formula; symmetry; method; effective hole mass mh* along the direction of largest mass [m0]; separation ΔE between the top valence band and the next lower band at the hole band edge [eV]; smallest vertical gap to the next band up among states near the conduction band edge [eV]; minimum VB1–VB2 splitting over states near the VBM [eV]; energy separation between the CBM and the opposite-spin conduction band edge [eV]; splitting between the spin-up and spin-down valence band maxima [eV]
Ga3BO6; Pna2_1, no. 33; DFT-r2SCAN; 14.5; 0.06; 1.91; 0.00; 0.00; 0.00
needle-like strontium hafnium selenide; Pnma, no. 62; r2SCAN+rVV10; 1.23; 0.28; 0.07; 0.12; 0.00; 0.00